compound	symmetry	method	result	expt.
magnesium aluminum oxide (MgAl2O4)	Imma, orthorhombic	r²SCAN	G 131 GPa; Young's modulus 325 GPa; Poisson ratio (ν) 0.24; calculated density 3.64 g/cc; bulk modulus (K) 211 GPa; universal anisotropy index (5G_V/GR + KV/KR − 6) 0.40	MgAl2O4 (Fd-3m): density = 3.578 g/cm³ (single crystal); MgAl2O4 (cubic, Fd-3m): shear modulus = 108.5 GPa; MgAl2O4 (spinel, Fd-3m): Young's modulus = 280 GPa (ceramic), Poisson's ratio = 0.26 (polycrystal), bulk modulus = 202 GPa
Ca3Ni3Cu	Cmcm, orthorhombic	r²SCAN	G 29.2 GPa; Young's modulus 75.9 GPa; Poisson ratio (ν) 0.30; calculated density 4.46 g/cc; bulk modulus (K) 62.9 GPa; universal anisotropy index (5G_V/GR + KV/KR − 6) 0.08	-
Sc2HfTaCN3	P4mm, tetragonal	r²SCAN	G 196 GPa; Young's modulus 469 GPa	-
HfPd7	I4/mmm, tetragonal	r²SCAN	G 69.8 GPa; Young's modulus 186 GPa; Poisson ratio (ν) 0.33; calculated density 12.4 g/cc; bulk modulus (K) 184 GPa; universal anisotropy index (5G_V/GR + KV/KR − 6) 0.81	-
Sc4AsS3	Cmmm, orthorhombic	r²SCAN	G 61.7 GPa; Young's modulus 154 GPa; Poisson ratio (ν) 0.25; calculated density 3.96 g/cc; bulk modulus (K) 101 GPa; universal anisotropy index (5G_V/GR + KV/KR − 6) 0.89	-
Ag5Se2F2	C2/m, monoclinic	r²SCAN	G 10.2 GPa; Young's modulus 28.8 GPa; Poisson ratio (ν) 0.41; calculated density 7.10 g/cc; bulk modulus (K) 47.6 GPa; universal anisotropy index (5G_V/GR + KV/KR − 6) 20	-
CoRu	Pmma, orthorhombic	r²SCAN	G 131 GPa; Young's modulus 334 GPa; Poisson ratio (ν) 0.28; calculated density 11 g/cc; bulk modulus (K) 249 GPa; universal anisotropy index (5G_V/GR + KV/KR − 6) 0.21	-
Ba3SrNi	Pm-3m	r²SCAN	G 9.0 GPa; Young's modulus 22.3 GPa; Poisson ratio (ν) 0.24; calculated density 3.72 g/cc; bulk modulus (K) 14.5 GPa; universal anisotropy index (5G_V/GR + KV/KR − 6) 0.06	-
La2ScMg6	P6/mmm, hexagonal	r²SCAN	G 24.5 GPa; Young's modulus 60.5 GPa; Poisson ratio (ν) 0.24; calculated density 3.23 g/cc; bulk modulus (K) 37.8 GPa; universal anisotropy index (5G_V/GR + KV/KR − 6) 0.35	-
indium monotelluride-I	-	r2SCAN+rVV10	G 16 GPa; Young's modulus 39 GPa	-
PaFeBi	F-43m, cubic	r²SCAN	G 40 GPa; Young's modulus 103 GPa	-
AgBiSe2	Fdd2	r2SCAN+rVV10	G 17.7 GPa; Young's modulus 47.2 GPa; Poisson ratio (ν) 0.33; calculated density 7.93 g/cc; bulk modulus (K) 45.6 GPa; universal anisotropy index (5G_V/GR + KV/KR − 6) 0.40	AgBiSe2 (P-3m1): density = 7.95 g/cm³ (300 K, X-ray density)